Compound & Symmetry & System & Functional & Remark & Result \\
\hline
MgNi2Zn2 & P4/mbm & - & DFT (r2SCAN) & - & B$_0$ 126 GPa \\
Ag1 Au5 Ba6 & #71 & - & DFT (r2SCAN) & - & intensity reflection coefficient at 450 nm 41 %; intensity reflection coefficient at 550 nm 32 %; intensity reflection coefficient at 633 nm 37 %; intensity reflection coefficient at 650 nm 39 % \\
Cu$_3$Au (110)/RbHoSe$_2$ (10$\bar{1}$4) interface & - & - & r2SCAN+rVV10 & this method failed a lab check: work of separation & work of separation per unit area 0.92 J m⁻² \\
Ni2 Sb2 Se5 & #10 & - & r2SCAN+rVV10 & - & ΔE$_f$ -0.20 eV per atom \\
Li$_6$MgCl$_8$ Suzuki phase & - & - & DFT (r2SCAN) & - & ΔE$_f$ -2.09 eV per atom \\
Na2Si2S5 & Cmcm & - & r2SCAN shifted to the HSE06 gap & - & RI (long-wavelength limit) 2.04; clamped-ion dielectric permittivity ε(∞) 4.15; refractive index at a wavelength of 589 nm 2.10; long-wavelength birefringence 0.024; birefringence at 589 nm 0.028; Abbe value 23 \\
Dy2 O1 S2 & #14 & O self-interstitial (O$_{i}$), under the most favorable growth conditions for the defect & r2SCAN with HSE06 band edges & - & defect formation energy of the +2 charge state for E$_F$ at the valence band edge 1.10 eV; defect formation energy of the +1 charge state for E$_F$ at the valence band edge 1.66 eV; defect formation energy of the 0 charge state for E$_F$ at the valence band edge 2.00 eV; defect formation energy of the -2 charge state for E$_F$ at the valence band edge 5.40 eV \\
K2Na4Fe2O5 & P42/mnm & - & r2SCAN+U & - & electron effective mass in the ab plane 0.74 m₀; m$_e$* along c 0.58 m₀ \\
Ga2 Pd1 Sr2 & #12 & - & DFT (r2SCAN) & metallic, and in good metals electrons carry most of the heat & Pugh ratio (K/G) 3.32; longitudinal speed of sound 3.37 km/s; sound velocity v$_T$ (shear mode) 1.56 km/s; v$_m$ 1.76 km/s; θ$_D$ 176 K; minimum lattice contribution to the thermal conductivity 0.41 W/(m K) \\
Ge1 O3 Sn1 & #148 & temperature: 600 K & r2SCAN+rVV10 & - & frequency ω at which the normalized cumulative κ$_L$ reaches 50% 47 cm-1; frequency ω at which the normalized cumulative κ$_L$ reaches 90% 135 cm-1 \\
ordered NiMo$_{0.75}$W$_{0.25}$Se$_4$ & #5 & - & DFT (r2SCAN) & - & average distance from the Se site to its 3 nearest neighbors 2.474 Å \\
Br4 Cs2 F2 U1 & #12 & - & r2SCAN+U & - & E$_{hull}$ 25 meV/atom; D$_{calc}$ 4.64 g/cm^3 \\